Computed values

According to DFT (r2SCAN), Co10V2Y (Immm) has a states at the Fermi level of 0.81 per eV per atom.